Simulation summary

Within r2SCAN meta-GGA, Na3CeY2S6 [C2/m] is found to have a nearest-neighbour bond length d(Y–S) of 2.76 Å, a nearest-neighbour bond length d(Ce–S) of 2.84 Å and a nearest-neighbour bond length d(Na–S) of 2.88 Å.

LaScPt [P4/nmm] was studied in r2SCAN meta-GGA, where its nearest-neighbour bond length d(Sc–Pt) equals 2.73 Å and its nearest-neighbour bond length d(La–Pt) equals 2.84 Å.